Simulation summary

Calculations on Ag$_{2}$Ga$_{3}$RhY$_{3}$ (P$\bar{6}$2m) with DFT-r2SCAN yield a unit cell volume of 184.0 Å³ and a number of atoms in the cell of 9.

Calculations on Al$_{2}$Mo$_{3}$ (P4/mbm) with PET-MAD-S 1.6 (machine-learned potential) yield a unit cell volume (10 atoms) of 151.9 Å³.

With SevenNet-0 (machine-learned potential), we obtain for GaHf$_{4}$In (C2/m) (remark: doubtful: it relaxed to a cell whose proportions differ from the given one's by over 8%) a unit cell volume of 251.0 Å³ and a number of formula units Z of 2.

Calculations on AgGaTi$_{6}$ (P$\bar{6}$m2) with DFT-r2SCAN yield a unit cell volume of 132.9 Å³ and a number of atoms in the cell of 8.

With vdW-DF-C09, we obtain for Bi$_{4}$Cd$_{2}$SiSn (I$\bar{4}$) a unit cell volume of 574.0 Å³ and a number of formula units Z of 2.

With DFT-r2SCAN, we obtain for cubic K2SiF6 (Fm-3m) a unit cell volume (Z = 4) of 518.4 Å³.

Calculations on FeNiSi$_{4}$ (P4/mmm) with DFT-r2SCAN yield a unit cell volume (Z = 1) of 76.44 Å³.

Calculations on germanium oxide (P4$_{3}$2$_{1}$2) with DFT-r2SCAN yield a unit cell volume (12 atoms) of 176.7 Å³.

Calculations on NaO$_{2}$Ta (P$\bar{6}$m2) with r2SCAN+rVV10 yield a unit cell volume (4 atoms) of 43.12 Å³.

With HSEsol, we obtain for FePt2 (C2/m) a unit cell volume of 84.62 Å³ and a number of atoms in the cell of 6.

Calculations on BiBrPb$_{2}$ (R$\bar{3}$m) with DFT-r2SCAN yield a unit cell volume (hexagonal axes, Z = 3) of 419.7 Å³ and a volume per atom of 34.97 Å³.

Calculations on HgPbS$_{2}$ (P$\bar{4}$m2) with DFT-HSE06 yield a unit cell volume (Z = 1) of 122.5 Å³.

Calculations on lanthanum aluminum oxide (Imma) with SevenNet-l3i5 (machine-learned potential) yield a unit cell volume of 222.9 Å³ and a number of formula units Z of 4.

Calculations on Ag$_{2}$BaS$_{2}$Se$_{2}$Sn (C2) with PET-OMat-S+D3(BJ) (machine-learned potential) yield a unit cell volume (16 atoms) of 417.9 Å³.

Calculations on RbScTe$_{2}$ (R$\bar{3}$m) with DFT-r2SCAN yield a unit cell volume (hexagonal axes) of 411.7 Å³ and a number of atoms in the cell of 12.

Calculations on B5SbAs4 (R3m) with DFT-r2SCAN yield a unit cell volume (hexagonal axes) of 437.9 Å³ and a number of atoms in the cell of 30.